Formula & Symmetry & Functional & Result \\
\hline
rhombohedral Sr$_{3}$Ca$_{5}$ & R$\bar{3}$m & DFT-r2SCAN & conventional cell volume (hexagonal axes) 1148 Å³; number of atoms in the cell 24 \\
La4Mo6O19 & I23 & DFT-r2SCAN & unit-cell volume (Z = 2) 740.1 Å³ \\